Calculated properties

Q: What does GGA-PBEsol give for FeCo₄Ni₃ (#25)?
A: The v_L (polycrystal) is 6.380 km s⁻¹, the polycrystalline shear wave velocity is 3.413 km s⁻¹ and the Θ_D (elastic) is 518.4 K.

Task: estimate the GGA-PBEsol result for Ca₄Pb₆As₆O₂₄BrCl (#147).
Answer: v_L (polycrystal) 4.067 km s⁻¹, polycrystalline shear wave velocity 2.119 km s⁻¹ and Θ_D (elastic) 284.2 K

Task: estimate the PET-OMAD-S (machine-learned potential) result for LiLuRuH₆ (#216).
Answer: v_L (polycrystal) 4.362 km s⁻¹, polycrystalline shear wave velocity 2.419 km s⁻¹ and Θ_D (elastic) 396.7 K

Q: What does GGA-PBEsol give for Hf4Au4In3Ga (P-43m)?
A: The v_L (polycrystal) is 4.060 km s⁻¹, the polycrystalline shear wave velocity is 2.151 km s⁻¹ and the Θ_D (elastic) is 258.4 K.

Q: What does SevenNet-0 (machine-learned potential) give for Zn₃CdIr₄Rh₄Al₄ (#215)?
A: The v_L (polycrystal) is 4.745 km s⁻¹, the polycrystalline shear wave velocity is 1.953 km s⁻¹ and the Θ_D (elastic) is 271.9 K.

Q: What does PET-OMat-S (machine-learned potential) give for TiMn₄In (#216)?
A: The v_L (polycrystal) is 5.344 km s⁻¹, the polycrystalline shear wave velocity is 2.734 km s⁻¹ and the Θ_D (elastic) is 385.2 K.

Q: What does PET-OMat-S (machine-learned potential) give for BaCaAuAg (#216)?
A: The v_L (polycrystal) is 2.538 km s⁻¹, the polycrystalline shear wave velocity is 1.044 km s⁻¹ and the Θ_D (elastic) is 113.5 K.

Task: estimate the MACE-MPA-0 (machine-learned potential) result for Rb₂CdNiF₆ (#225) (remark: not the ground state).
Answer: v_L (polycrystal) 4.534 km s⁻¹, polycrystalline shear wave velocity 2.568 km s⁻¹ and Θ_D (elastic) 335.7 K

Q: What does r²SCAN give for Ti₈Co₆PdPt (#10)?
A: The v_L (polycrystal) is 5.800 km s⁻¹, the polycrystalline shear wave velocity is 3.044 km s⁻¹ and the Θ_D (elastic) is 420.3 K.

Q: What does GGA-PBEsol give for Cd₃Sc₃As₃Se₂S (#8) (remark: doubtful: it relaxed to a cell whose proportions differ from the given one's by over 8%)?
A: The v_L (polycrystal) is 3.918 km s⁻¹, the polycrystalline shear wave velocity is 1.501 km s⁻¹ and the Θ_D (elastic) is 168.4 K.

Q: What does PET-OMat-S+D3(BJ) (machine-learned potential) give for In3Ga3Sb2P4 (Cm)?
A: The v_L (polycrystal) is 4.471 km s⁻¹, the polycrystalline shear wave velocity is 2.463 km s⁻¹ and the Θ_D (elastic) is 278.0 K.

Task: estimate the GGA-PBEsol result for RuSnPb (#46).
Answer: v_L (polycrystal) 4.096 km s⁻¹, polycrystalline shear wave velocity 2.209 km s⁻¹ and Θ_D (elastic) 269.3 K

Q: What does GGA-PBEsol give for AlPt₂Si₂ (#12)?
A: The v_L (polycrystal) is 4.872 km s⁻¹, the polycrystalline shear wave velocity is 2.319 km s⁻¹ and the Θ_D (elastic) is 308.5 K.

Task: estimate the BEEF-vdW result for Pb₂Sb₂O₄BrCl (#38).
Answer: v_L (polycrystal) 3.278 km s⁻¹, polycrystalline shear wave velocity 1.791 km s⁻¹ and Θ_D (elastic) 216.8 K

Task: estimate the r²SCAN result for CaCd₂C₃N₆ (#12).
Answer: v_L (polycrystal) 5.515 km s⁻¹, polycrystalline shear wave velocity 2.338 km s⁻¹ and Θ_D (elastic) 329.1 K

Q: What does GGA-PBEsol give for PtNi₂Ga (#119)?
A: The v_L (polycrystal) is 4.900 km s⁻¹, the polycrystalline shear wave velocity is 2.285 km s⁻¹ and the Θ_D (elastic) is 331.6 K.